Calculated properties

## NiPtO4 (space group Cmmm), at 600 K
r²SCAN+U results
frequency below which phonons contribute 50% of κ$_L$ in 100 nm grains: 125 cm⁻¹
frequency below which phonons contribute 90% of κ$_L$ in 100 nm grains: 259 cm⁻¹

## Fr2LuAgBr6 (space group Fm-3m), +1.5% uniaxial strain along [110]
B1WC results
calculated lowest direct band-gap energy E$_{dir}$: 4.387 eV

## Co–Cu–Nb–Ti–Zr glass (25 at.% Co, 18.8 at.% Cu, 18.8 at.% Nb, 18.8 at.% Ti and 18.8 at.% Zr)
r²SCAN results
remark: a learned potential made the glass
constant-volume specific heat (harmonic approximation, 100 K): 0.230 J/(g K)
constant-volume specific heat (harmonic approximation, 150 K): 0.288 J/(g K)
constant-volume specific heat (harmonic approximation, 200 K): 0.314 J/(g K)
constant-volume specific heat (harmonic approximation, 250 K): 0.328 J/(g K)
constant-volume specific heat (harmonic approximation, 300 K): 0.336 J/(g K)
constant-volume specific heat (harmonic approximation, 400 K): 0.344 J/(g K)

## Rh$_8$Ir (space group I4/mmm)
r²SCAN results
worst-axis resistivity scaling figure of merit ρ$_0$ × λ: 4.43 ×10⁻¹⁶ Ω m²

## Cs$_2$TaI$_4$Br$_2$ (space group C2/m)
HSE results
calculated minimum direct band gap: 1.34 eV

## Cd3Zn2STe4 (space group Cm), at 2 GPa
Stillinger-Weber (force field) results
V/N: 29 A^3/atom

## RbCaFe$_2$Cl$_8$ (space group C2/m)
r²SCAN+U+rVV10 results
V/N: 29 A^3/atom

## GeO glass (atomic ratio Ge:O = 33.3:66.7), silicon substituting for germanium (SiGe), mean across sites
HSE results
remark: this method failed its lab check; a learned potential made the glass; only 3 of 6 sites gave a value; often metastable; the carrier often lies away from the defect
acceptor level (0/-) above E$_v$: 5.42 eV
acceptor level (0/-) below E$_c$: -0.26 eV

## AgCu3F6 (space group C2/m)
r²SCAN results
minimum Cu–F interatomic distance: 1.94 angstrom
minimum Ag–F interatomic distance: 2.44 angstrom

## K$_2$TlVCl$_6$ (space group P$\bar{1}$)
r²SCAN+U+rVV10 shifted to the HSE06 gap results
long-wavelength index of refraction: 1.79
clamped-ion dielectric permittivity ε(∞): 3.21
index of refraction n for 589 nm light: 1.85
long-wavelength birefringence: 0.043
Δn at 589 nm: 0.057
Abbe number: 17

## LaHfO glass (atomic ratio La:Hf:O = 18.2:18.2:63.6), carbon substituting for oxygen (CO), mean across sites
HSE results
remark: this method missed its lab check; a learned potential made the glass; only 1 of 6 sites gave a value
vertical CTL (0 → -1) vs. VBM: 3.66 eV
vertical CTL (0 → -1) depth from the CBM: 1.59 eV

## Bi$_2$Se$_2$S (space group R3m)
r²SCAN+rVV10 results
hole eff. mass (ab plane): 0.53 m0
m*$_h$,∥c: 1.5 m0

## ZnP$_2$S$_6$ (space group C2/c), cobalt substituting for zinc (CoZn), in the growth environment that most promotes this defect
r²SCAN with HSE06 band edges results
remark: further charges may be stable
formation energy at the VBM for charge state +1: -0.20 eV
formation energy at the VBM for charge state 0: 0.26 eV
formation energy at the VBM for charge state -1: 2.41 eV
formation energy at the VBM for charge state -2: 4.78 eV
formation energy at the VBM for charge state -3: 7.04 eV

## Cu2CdGeSeS3 (space group Cm), vacancy on the S sublattice, site 2a at 0.89 0 0.75, in the growth that favours it most
r²SCAN with HSE06 band edges results
remark: further charges may be stable
ΔH$_f$ (E$_F$ = E$_{VBM}$ + E$_g$/2): 1.32 eV

## Mn$_5$Si$_3$ (space group I4/mcm)
r²SCAN results
magnetic moment per atom: 0.0 μB per atom

## tetragonal Fe2Si2Tb (space group I4/mmm)
r²SCAN results
ħω_p (intraband, unscreened): 3.95 eV
minimum Drude plasma frequency over polarization directions: 3.51 eV
energy of the lowest plasmon mode: 16.92 eV
solar absorptance α$_s$ (opaque): 48 %
T$_{lum}$ (film thickness 10 nm): 32 %
energy width ΔE of the hyperbolic window: 0.00 eV

## SrTiO3 (space group R-3)
r²SCAN results
band-gap shift per unit pressure: 16.2 meV/GPa
calculated bandgap volume deformation potential α$_V$: -2.05 eV
calculated dE_g^dir/d ln V: -1.94 eV
bulk modulus −V(∂P/∂V): 127 GPa
observed: SrTiO3 (Pm-3m): bulk modulus 179 GPa

## RbThSe$_2$F (space group P2$_1$/m)
r²SCAN+rVV10 results
elastic modulus c$_{11}$: 31.6 GPa
elastic modulus c$_{12}$: 18.6 GPa
elastic modulus c$_{13}$: 16.3 GPa
elastic modulus c$_{22}$: 78.9 GPa
elastic modulus c$_{23}$: 19.9 GPa
elastic modulus c$_{33}$: 34.3 GPa

## calcium zirconium borate (space group R$\bar{3}$), temp. 600 K
r²SCAN results
median free path ℓ of the phonons that carry heat: 9.7 nm
median velocity of the phonons responsible for heat conduction: 3.4 km s⁻¹
thermal-conductivity-weighted median phonon lifetime: 2.4 ps

## rock-salt ScP (space group Fm-3m)
r²SCAN results
bulk modulus: 103 GPa

## Ti$_2$Mn$_2$CoIrSi$_2$(100) (space group P$\bar{4}$m2), TiMnIrSi-terminated, with TiMnCoSi beneath
r²SCAN results
vacuum work function: 4.5 eV

## C11H12F2N4O3 (space group P21)
HSE results
calculated energy gap: 4.3 eV

## Y$_2$HfO$_3$ (space group I4/mmm)
GGA-PBEsol results
bulk modulus: 161 GPa

## Ni6OF11 (space group Amm2)
r²SCAN+U results
hull distance: 37 meV per atom
mass density: 4.80 g/cm^3